DFT results

Compound  Symmetry  System  Functional  Remark  Result
Ca2NiCu3Ge4  P-4m2  -  r²SCAN  -  L* 80; CIE 1976 a* coordinate 3; b* value 20; C* 20
CuPN$_{2}$  Fdd2  -  PBEsol  doubtful: it relaxed to a cell whose proportions differ from the given one's by over 8%  hole eff. mass (directional harmonic avg.) 1.740 m0
C$_{6}$H$_{15}$F$_{4}$NS  P$\bar{1}$  -  r2SCAN+rVV10  -  number of electrons in occupied 2p states per C atom 3.1; occupied C 2p band center relative to the valence band maximum -4.30 eV; number of electrons in occupied 1s states per H atom 0.7; occupied H 1s band center relative to the valence band maximum -4.59 eV; number of electrons in occupied 2p states per N atom 3.4; occupied N 2p band center relative to the valence band maximum -4.59 eV
Ti$_{2}$Pd$_{2}$Cu$_{2}$InAl  P$\bar{4}$m2  -  r²SCAN  -  maximum ρλ over the transport axes 20.3 ×10⁻¹⁶ Ω m²
Ag2V3PoS6  P-62m  -  r²SCAN  -  energy offset ΔE to the next same-spin valence band 0.07 eV
zinc-blende MgSe  F-43m  Co on Mg's site  r2SCAN+rVV10 with HSE06 band edges  further charges may be stable  0–0 transition energy for electron capture starting from charge state +1 3.20 eV; structural relaxation energy after a defect of charge +1 captures an electron 0.35 eV; mean phonon energy of the q → q − 1 electron-capture transition with q = +1 34 meV; Huang–Rhys factor (lower bound) for electron capture in the +1 charge state 10.2; classical barrier for electron capture by multiphonon emission at a center of charge +1 5.87 eV; luminescence band maximum for radiative capture of an electron by the defect with charge +1 2.85 eV
Sr2GeAsN  P21/m  at 600 K  r²SCAN  -  frequency at 50% cumulative lattice thermal conductivity for 100 nm grains 55 cm⁻¹; frequency at 90% cumulative lattice thermal conductivity for 100 nm grains 147 cm⁻¹
CdGeCl6  R-3  on the lattice of CdSnCl6  WC  -  theoretical direct gap E$_{g}$,dir 1.498 eV
non-crystalline (SiO$_{2}$)$_{0.89}$(ZrO$_{2}$)$_{0.11}$  -  -  r2SCAN with HSE06's shift  a learned potential made the glass  theoretical Tauc gap 6.347 eV; index of refraction at 633 nm 1.531
C$_{14}$N$_{4}$Cl$_{4}$F$_{6}$  P$\bar{1}$  -  r2SCAN+rVV10  -  formation energy from the elements -0.5 eV/atom
SrIr2Zn  R-3m  -  r²SCAN  -  absolute value of the nuclear quadrupole coupling constant of zinc 34.1 MHz; maximum zinc nuclear quadrupole resonance (NQR) frequency 10.2 MHz
Rh$_{4}$CuAl$_{3}$  R$\bar{3}$m  -  r²SCAN  metallic, and in good metals electrons carry most of the heat  ratio of bulk modulus to shear modulus 2.01; longitudinal elastic wave velocity (v$_{l}$) 6.35 km s⁻¹; transverse acoustic velocity 3.48 km s⁻¹; average elastic wave velocity v$_{m}$ 3.88 km s⁻¹; T$_{D}$ 490 K; minimum lattice thermal conductivity 1.3 W m-1 K-1
1T-niobium ditelluride  -  -  BEEF-vdW  -  lowest zone-center optical phonon frequency (negative if imaginary) 102.8 cm⁻¹
Zr$_{4}$Co$_{4}$Si$_{7}$  I4/mmm  -  r²SCAN  metallic, and in good metals electrons carry most of the heat  ratio of bulk modulus to shear modulus 1.48; longitudinal elastic wave velocity (v$_{l}$) 7.52 km s⁻¹; transverse acoustic velocity 4.48 km s⁻¹; average elastic wave velocity v$_{m}$ 4.96 km s⁻¹; T$_{D}$ 613 K; minimum lattice thermal conductivity 1.6 W m-1 K-1
BaCa$_{5}$Mg$_{4}$  P4/mmm  -  r²SCAN  -  N(E$_{F}$) 0.87 per eV per atom
Ba$_{3}$YMo$_{2}$O$_{9}$  C2/m  -  r2SCAN+U  -  maximum local spin magnetic moment μ$_{spin}$ within a sphere 0.79 μB
Hg$_{2}$SnGeP$_{4}$  I$\bar{4}$  -  MACE-MPA-0 (machine-learned potential)  -  lowest zone-center optical phonon frequency (negative if imaginary) 26.49 cm⁻¹
NaAcCoO$_{4}$  P2$_{1}$/m  -  r2SCAN+U  -  net magnetization 0.0 μB/atom
La2Au4AgGa3  C222  Li substituting for Au (site 2 of 3), 1 in 12  PBEsol  -  density of electronic states g(E) within roughly 0.4 eV on either side of the Fermi level 0.590 states/eV per atom
Hf$_{4}$Ta$_{2}$Al$_{3}$C$_{3}$  C2/c  -  r²SCAN  -  N(E$_{F}$) 0.28 per eV per atom
BaAg(SO$_{4}$)$_{2}$  C2/m  -  r²SCAN  -  energy offset ΔE to the next same-spin valence band 0.13 eV
Hf$_{4}$MnPd  P4/mmm  -  r²SCAN  -  partial DOS of Hf 5d states at E$_{F}$ per eV and Hf atom 0.81; partial DOS of Mn 3d states at E$_{F}$ per eV and Mn atom 0.77; partial DOS of Pd 4d states at E$_{F}$ per eV and Pd atom 0.38
Y$_{2}$ScAuO  P4/mmm  -  r²SCAN  -  formation energy from the elements -1.6 eV/atom
junction between InP and In$_{0.25}$Ga$_{0.75}$As on InP(110)  -  -  HSE06 with spin–orbit coupling  -  barrier height for electrons going from InP to In$_{0.25}$Ga$_{0.75}$As -0.332 eV; barrier height for holes going from InP to In$_{0.25}$Ga$_{0.75}$As -0.520 eV; theoretical E$_{g}$(InP) 1.384 eV; theoretical E$_{g}$(In$_{0.25}$Ga$_{0.75}$As) 0.532 eV